C₁₀H₁₈Br₂N₄Te₂Sn [P1̄, no. 2]
functional: PET-MAD-S 1.6+D3(BJ) (machine-learned potential)
unit cell volume: 446.5 Å³
number of atoms in the cell: 37

MgSb2O6 [P42/mnm]
functional: r2SCAN
unit cell volume: 202.1 Å³
number of atoms in the cell: 18

InBr (indium(I) bromide) [Cmcm, no. 63]
functional: PBE
unit-cell volume: 273.4 Å³
number of formula units Z: 4

Ba₂SeTe [P4/mmm, no. 123]
functional: rev-vdW-DF2
unit cell volume: 161.9 Å³
number of formula units Z: 1

VTeI [I4̄m2, no. 119]
functional: r2SCAN
conventional cell volume: 716.9 Å³
number of atoms in the cell: 24
volume per atom: 29.87 Å³

Ru6CoRh [Pm-3]
functional: PBEsol
unit cell volume (Z = 1): 106.8 Å³

ThTe₂I₂ [C2/m, no. 12]
functional: r2SCAN+rVV10
unit cell volume (20 atoms): 802.0 Å³
volume per atom: 40.10 Å³

VO2 [I4/m]
functional: r2SCAN+U
conventional cell volume: 288.5 Å³
number of formula units Z: 8